Sr₂Sc₂O₅ [C2/m, #12] / G0W0+BSE / binding energy E_bind of the lowest momentum-direct exciton: 0.608 eV / refractive index at λ = 589 nm from the Bethe–Salpeter equation: 2.036
AgInTe₂ [P4̄m2, #115], CB electrons / r2SCAN + SOC (remark: The undoped crystal's own electrons and holes change the coefficient by 10 μV/K or more up to 10¹⁸ per cm³ at 600 K and up to 10¹⁹ at 900 K, and the second set's often at heavier doping and lower temperature too. Those values hang on the gap, and on giving electrons and holes the same relaxation time. r2SCAN usually makes a gap too narrow. HSE06 gives these bands a gap of 0.45 eV) / maximum PF/τ at room temperature: 3.4 ×10¹⁰ W/(m K² s) / maximum PF/τ at 600 K: 12 ×10¹⁰ W/(m K² s) / maximum PF/τ at 900 K: 25 ×10¹⁰ W/(m K² s)
ZnP₃ [Pmmn, #59] / DFT-r2SCAN / enthalpy of formation: -0.18 eV/atom
CuAu(101)/WO₃(010) (monoclinic tungsten trioxide type) / r2SCAN+rVV10 with HSE06 band edges / electron Schottky barrier: 0.09 eV
Fr₂Li₂GeO₄ [P1̄, #2] / DFT-r2SCAN / E above hull: 0.0 meV/atom / ρ: 6.23 g cm⁻³ / formation energy with SOC: -1.926 eV/atom
CsNaTe [P4/nmm], Sb on Te's site / r2SCAN+rVV10 with HSE06 band edges / ZPL (h⁺ capture at q = -1): 1.46 eV / Franck–Condon relaxation energy on hole trapping by the -1 charge state: 0.41 eV / avg. phonon energy (h⁺ capture at q = -1): 17 meV / lower bound to the Huang-Rhys S factor for hole capture at a centre in charge state -1: 24.6 / classical hole capture barrier (q = -1): 0.66 eV / emission peak energy for radiative hole capture in charge state -1: 1.05 eV
amorphous Nb63Si24La13 oxide / r2SCAN+rVV10 (remark: a learned potential made the glass) / minimum thermal conductivity at room temperature (Cahill-Pohl model): 0.80 W/m·K / high-T Cahill-Watson-Pohl minimum thermal conductivity: 0.87 W/m·K / longitudinal sound velocity: 4.52 km s⁻¹ / transverse sound velocity v_t: 2.44 km s⁻¹
Fr₂Ga₂Sb₂O₇ [P3̄m1, #164] / DFT-r2SCAN / electron effective mass for density of states calculations: 1.5 m0 / conduction-band effective DOS at room temperature: 4.7e+19 per cm³ / energy separation to the next conduction band: 0.93 eV / hole effective mass: 14 m0 / DOS effective mass m*_DOS (holes): 26 m0 / effective density of states for holes at room temperature: 3.4e+21 per cm³
K₂Au₃Te₃ [P6̄2m, #189] / DFT-r2SCAN / volume: 35.6 Å^3/atom
Sr₂Cu(HSeO₃)₂(SeO₃)₂ [P1̄, #2] / DFT-r2SCAN / modulus of rigidity: 21.1 GPa / tensile modulus: 53.7 GPa / negative ratio of transverse to axial strain: 0.27 / ρ: 4.15 g cm⁻³ / bulk modulus: 37.4 GPa / A_U: 1.5
Na₃Sr₂UO₆ [C2/m, #12] / r2SCAN+U / μ_U: 0.90 μB
P6/mmm TaB2(10-11) on P63/mmc SrCuAs(0001) / r2SCAN+rVV10 (remark: this method failed a lab check: work of separation) / work of interfacial separation: 1.11 J/m^2